When BeCdHgSe3 in Cm is calculated with GGA-PBEsol, the cell volume V is 288.6 Å³ and the number of formula units Z is 2.

When HgIn2As2Br2 in C2 is calculated with GGA-PBE, the cell volume V (Z = 2) is 493.7 Å³.

When In5N4P in R3m is calculated with GGA-PBEsol, the cell volume V (hexagonal axes) is 515.1 Å³ and the number of formula units Z is 3.

When Ti12SnPb3 in Imm2 is calculated with PET-MAD-S 1.6 (machine-learned potential), the cell volume V (32 atoms) is 592.5 Å³ and the volume per atom is 18.52 Å³.

When Ba2GaTaO6 in Fm-3m is calculated with r²SCAN, the cell volume V (40 atoms) is 524.0 Å³.

We ran r²SCAN on barite-type RaSO4 and found that its cell volume V is 372.7 Å³ and its number of formula units Z is 4.

When α-Al is calculated with r²SCAN, the cell volume V is 63.64 Å³ and the number of atoms in the cell is 4.

We ran GGA-PBEsol on ordered In1.5Ga0.5NAs in Pmm2 and found that its cell volume V is 158.5 Å³, its number of atoms in the cell is 8 and its volume per atom is 19.81 Å³.